Crystal	Symmetry	Theory	Result
NaSr3RuO6	R-3c	r²SCAN	density 5.20 g/cm³; energy above competing phases -86 meV/atom; cohesive energy 5.14 eV/atom
C3H10CdNO7P	Cc	HSE06	calculated least direct gap 6.63 eV; calculated band gap with spin-orbit coupling 6.50 eV
Ni20Sn3B6	Fm-3m, cubic	r²SCAN	plasma frequency 2.21 eV; rms Fermi velocity 1.75 ×10⁵ m/s; resistivity times mean free path 19.8 ×10⁻¹⁶ Ω m²
Cs3CrO4	C2, monoclinic	r²SCAN+U shifted to the HSE06 gap	refractive index at 589 nm (at 23° from a) 1.79; refractive index at 589 nm (along b) 1.81; refractive index at 589 nm (at 13° from c) 1.82